DFT results

Formula & Space group & Method & Remark & Result \\
\hline
CsAs2Te4 & P1 & r2SCAN meta-GGA & - & magnetic moment 0.00 μB per formula unit \\
ThCl₄ (thorium chloride) & I4₁/amd, no. 141 & r2SCAN meta-GGA & - & net moment per formula unit 0.00 μB \\
SrTl₂Pb & P4/mmm, no. 123 & r2SCAN meta-GGA & - & magnetic moment per formula unit 0.00 μB \\
VMo₂O₆ & P4₂/mnm, no. 136 & r2SCANh & - & net magnetic moment 3.00 μB/formula unit \\
1T-HfS2 & P-3m1 & r2SCAN+D4 & - & total spin moment 0.00 μB per formula unit \\
chalcopyrite zinc germanium diphosphide & I4̄2d, no. 122 & r2SCANh & - & net moment per formula unit 0.00 μB \\
Li₃U₃VSe₈ & R3̄m, no. 166 & r2SCAN meta-GGA & - & M_tot 10.00 μB per formula unit \\
KCd₆ScTe₈ & P3̄m1, no. 164 & r2SCAN+rVV10 & - & magnetic moment per formula unit 0.00 μB \\
Ba₂SrPb₂O₇ & Cmc2₁, no. 36 & r2SCAN meta-GGA & - & total magnetic moment 0.00 μB/formula unit \\
LiTaB₃ & P6/mmm, no. 191 & r2SCAN meta-GGA & - & M_tot 0.00 μB per formula unit \\
NaCrF₆ & Fm3̄m, no. 225 & MS-PBEl & another spin order may be lower & net magnetic moment 1.00 μB/formula unit \\
FeSeS & P2₁/c, no. 14 & r2SCAN meta-GGA & - & magnetic moment 0.00 μB/formula unit \\
Fe₆NiIr₃ & R3m, no. 160 & r2SCAN meta-GGA & - & M_tot 22.16 μB per formula unit \\
Ni₆Ir₁₅Pt₄Ga₂ & C2/m, no. 12 & r2SCAN meta-GGA & the magnetic order is undecided & total magnetic moment per formula unit 4.19 μB \\
Ta₄₄MnB₉₀ & C2/m, no. 12 & GGA-PBEsol & the magnetic order is undecided & total spin moment 3.11 μB/formula unit \\
CuZrF₆ (copper(II) hexafluorozirconate) & P3̄, no. 147 & HSE06 hybrid DFT & another spin order may be lower & magnetic moment 1.00 μB/formula unit \\
Nb2Co6B & Fm-3m & r2SCAN meta-GGA & - & net moment per formula unit 0.00 μB \\
Ga₃AsS₃ & Cm, no. 8 & r2SCAN+rVV10 & - & net magnetic moment 0.00 μB/formula unit \\
KY₂ThSb₂Te₂ & P6₃/mmc, no. 194 & r2SCAN+rVV10 & - & net magnetic moment per f.u. 0.00 μB \\
Th2S3-type dititanium trioxide & - & r2SCAN+U & - & total magnetic moment 0.00 μB per formula unit \\
Ca4SnTe5 & P4/nmm & r2SCAN+rVV10 & - & net magnetic moment 0.00 μB per formula unit \\
PbTiO₄ & I4₁md, no. 109 & r2SCAN+U & - & total spin moment per formula unit 0.00 μB \\
HfIrAs & P6̄2m, no. 189 & r2SCAN meta-GGA & - & magnetic moment 0.00 μB per formula unit \\
BaPd₂Ga₂ & I4/mmm, no. 139 & r2SCAN meta-GGA & - & net magnetic moment 0.00 μB/formula unit \\
TlHf2N3 & R-3m & r2SCAN+rVV10 & - & total magnetic moment 0.00 μB/formula unit \\
Na₂MnF₄ & I4/mmm, no. 139 & GGA-PBEsol & - & total spin moment 0.00 μB/formula unit \\
KNaTlAlF₆ & F4̄3m, no. 216 & r2SCAN meta-GGA & - & total spin moment 0.00 μB/formula unit \\
Cu2ZnSnS4 & Pmn21 & r2SCAN+rVV10 & - & total spin moment per formula unit 0.00 μB \\
LiLaAl₂ & Cmcm, no. 63 & r2SCAN meta-GGA & - & net moment 0.00 μB/formula unit \\
Sr₃Ca₂Sb₃ & P6₃/mcm, no. 193 & r2SCAN+rVV10 & - & net moment per formula unit 0.99 μB \\
CaBe2(BO3)2 & Fddd & r2SCAN meta-GGA & - & total magnetic moment 0.00 μB/formula unit \\
Mg₂TiCd & P4/mmm, no. 123 & HSE06 hybrid DFT & not the ground state & net magnetic moment per f.u. 2.07 μB \\